{"formula": "alpha-RhBi4", "xc": "r²SCAN+rVV10", "orbital-resolved DOS at EF for Rh 4d (eV⁻¹ per Rh atom)": 0.23, "orbital-resolved DOS at EF for Bi 6s (eV⁻¹ per Bi atom)": 0.024, "orbital-resolved DOS at EF for Bi 6p (eV⁻¹ per Bi atom)": 0.24}
{"formula": "a-Si0.5N0.38H0.12 (density 2.346 g/cm³)", "xc": "r²SCAN with HSE06's shift", "remark": "a learned potential made the glass; this method failed a lab check: refractive index", "n(633 nm)": 2.587}
{"formula": "BaSr2CoO5", "sg": "I4/mcm", "xc": "r²SCAN+U", "largest sphere-integrated spin magnetic moment [μB]": 2.94}
{"formula": "monoclinic Ce2NiF10·8H2O", "sg": "P2_1/c", "xc": "r²SCAN+U+rVV10 shifted to the HSE06 gap", "refractive index extrapolated to infinite wavelength": 1.64, "electronic part of the relative permittivity (εel)": 2.70, "refractive index n (λ = 589 nm)": 1.71, "birefringence Δn at long wavelengths": 0.043, "Δn(589 nm)": 0.087, "lowest photon energy with direct absorption coefficient α_dir ≥ 1 μm⁻¹ [eV]": 2.34}
{"formula": "rhombohedral Rb3Sm3US8", "sg": "R-3m", "xc": "r²SCAN+rVV10", "Bader volume averaged over Rb sites [Å³]": 28.3, "Bader volume averaged over Sm sites [Å³]": 18.0, "Bader volume averaged over U sites [Å³]": 19.7, "Bader volume averaged over S sites [Å³]": 34.1}
{"formula": "C40 TaGe2", "xc": "DFT (r2SCAN)", "Bader volume averaged over Ta sites [Å³]": 14.8, "Bader volume averaged over Ge sites [Å³]": 16.7}
{"formula": "A15 Zr3Au", "sg": "Pm-3n", "xc": "PBEsol with spin–orbit coupling", "temperature coefficient of resistance (TCR) at 300 K [% per K]": 0.35, "specific electrical resistance at 77 K [μΩ·cm]": 8.4, "lowest 8 nm nanowire resistivity among the three axes at 300 K [μΩ·cm]": 60, "current-weighted carrier mean free path ℓ (300 K) [nm]": 3.1, "τ_Drude (300 K) [fs]": 7.0, "κe (Wiedemann–Franz, 300 K) [W/m·K]": 15}
{"formula": "tetragonal La4Ag3Sn", "sg": "I4/mmm", "xc": "DFT (r2SCAN)", "principal component of the electric field gradient at the lanthanum site [×10²¹ V/m²]": 3.29, "La-site field-gradient asymmetry parameter": 0.32, "size of the La NMR quadrupolar coupling CQ [MHz]": 16.4, "highest zero-field quadrupole resonance frequency of the La nuclei [MHz]": 3.47, "principal component of the electric field gradient at the tin site [×10²¹ V/m²]": -1.95, "Sn-site field-gradient asymmetry parameter": 0.00}
{"formula": "hexagonal ScTiSnN", "sg": "P6_3mc", "xc": "DFT (r2SCAN)", "principal component of the electric field gradient at the scandium site [×10²¹ V/m²]": 1.50, "Sc-site field-gradient asymmetry parameter": 0.00, "size of the Sc NMR quadrupolar coupling CQ [MHz]": 7.97, "highest zero-field quadrupole resonance frequency of the Sc nuclei [MHz]": 1.71, "principal component of the electric field gradient at the titanium site [×10²¹ V/m²]": 0.99, "Ti-site field-gradient asymmetry parameter": 0.00}
{"formula": "AcCrO3", "sg": "Pm-3m", "xc": "DFT (r2SCAN)", "antiferromagnetic transition temperature [K]": 337, "mean-field critical temperature [K]": 475, "paramagnetic Curie temperature θp [K]": -530, "magnon bandwidth [meV]": 84, "highest magnon speed [km s⁻¹]": 29}
{"formula": "tetragonal Co3Ir", "sg": "I4/mmm", "xc": "r²SCAN with spin–orbit coupling", "magnetocrystalline anisotropy constant [MJ/m³]": 10.9, "magnetocrystalline energy [meV per magnetic atom]": 1.1, "magnetocrystalline anisotropy field μ₀H_A [T]": 17, "magnetic hardness parameter": 2.23, "upper limit of the energy product [kJ/m³]": 547, "μ₀M_spin [T]": 1.66}
{"formula": "orthorhombic SbAsTe3", "sg": "Pnma", "xc": "r²SCAN+rVV10", "Pugh ratio (K/G)": 1.76, "vl [km s⁻¹]": 2.70, "transverse wave speed cT [km s⁻¹]": 1.53, "vm [km s⁻¹]": 1.71, "Debye temperature [K]": 161, "lower limit of lattice thermal conductivity [W/m·K]": 0.32}
{"formula": "Pt5B2", "sg": "C2/c", "xc": "DFT (r2SCAN)", "computed band gap with SOC [eV]": 0.00}
{"formula": "LaIrFeB2", "sg": "I-4m2", "xc": "hybrid DFT (HSE06)", "E_f [eV/atom]": -0.3}
{"formula": "orthorhombic Sc6Cu5Ge", "sg": "Immm", "xc": "DFT (r2SCAN)", "plasma frequency [eV]": 3.63, "Fermi-surface rms average of vF [×10⁵ m/s]": 3.76, "λ × ρ0 [×10⁻¹⁶ Ω m²]": 14.8, "ħω_p,min [eV]": 3.01, "maximum plasma frequency [eV]": 4.00, "ρλ product along the best axis [×10⁻¹⁶ Ω m²]": 12.8}
{"formula": "monoclinic ZrSe2S", "sg": "P2_1/m", "case": "calculated at 300 K", "xc": "r²SCAN+rVV10", "cubic-to-harmonic force ratio in percent at classical thermal displacements": 17, "percent 4-phonon contribution to τ⁻¹ of heat-carrying phonons": 8, "percentage of κ_lat carried by phonon coherences": 1}